Computed values

GGA-PBEsol gives Sc<sub>2</sub>CS (P6<sub>3</sub>/mmc, No. 194) a cell volume V (8 atoms) of 119.0 Å³ and a volume per atom of 14.87 Å³.

DFT-LDA predicts that SrTaNb<sub>2</sub>O<sub>6</sub> (Amm2, No. 38) has a cell volume V of 245.8 Å³ and a number of formula units Z of 2.

PET-OMAD-S (machine-learned potential) gives B20 CrSi a cell volume V (8 atoms) of 93.90 Å³.

r²SCAN predicts that Sn<sub>2</sub>As<sub>5</sub> (P-1, No. 2) has a cell volume V of 347.3 Å³ and a number of formula units Z of 2.